Calculated properties

crystal; symmetry; system; theory; lowest energy barrier for long-range migration of interstitial H [eV]
ramsdellite MnO2; Pnma; ion: H, by: interstitial, directions: 1; r2SCAN+U (on a learned potential's structures, which DFT didn't relax again where its forces were small, with any size correction from that potential's own relaxations); 0.46